## intermetallic EuZn2Sn2 (No. 129)
DFT-PBEsol results
unit-cell volume: 228.1 Å³
number of formula units Z: 2
volume per atom: 22.81 Å³